Simulation summary

Sr2Pb2MgO7 (P-421m), no spin; DFT (r2SCAN); volumetric mass density: 5.79 g cm⁻³; crystal binding energy relative to isolated atoms: 4.50 eV per atom
RhV2O5F (Pmn21); DFT (r2SCAN); volumetric mass density: 5.45 g cm⁻³; crystal binding energy relative to isolated atoms: 5.55 eV per atom; N(E_F): 0.077 per eV per atom